Sb3Al2P4As (R3m, no. 160) by LAK (remark: doubtful: it includes the strain energy of another functional's geometry) -> formation energy from the elements -0.09 eV atom⁻¹
Sc3Zr (C2/m, no. 12), neutral N_i, Sc-rich limit, 32-atom supercell by PET-OMat-S (machine-learned potential) -> E_f -3.47 eV